formula; space group; functional; result
PdAu; R-3m; PET-OMAD-S (machine-learned potential); unit cell volume (hexagonal axes, Z = 3) 94.15 Å³
KScMo2O8; P-3m1, no. 164; r²SCAN+rVV10; unit-cell volume (12 atoms) 203.0 Å³
Ni2Cu3Al3; P-62m; r²SCAN; "cell volume (Z = 1) 98.46 Å³; volume per atom 12.31 Å³"
LiNbO3-type ZnTiO3; -; r²SCAN; "volume of the conventional unit cell (hexagonal axes) 308.1 Å³; number of atoms in the cell 30; volume per atom 10.27 Å³"
L12 TiPt3; -; r²SCAN; "cell volume V (4 atoms) 60.28 Å³; volume per atom 15.07 Å³"
Ta3VMo2; P4/mmm, no. 123; r²SCAN; "unit cell volume (6 atoms) 98.08 Å³; volume per atom 16.35 Å³"
Sn2Cd6Se5Te3; Pm, no. 6; rVV10; "unit-cell volume 432.4 Å³; number of formula units Z 1"
NiNb2O6; P4_2/mnm, no. 136; r²SCAN+U+rVV10; unit cell volume (Z = 2) 202.1 Å³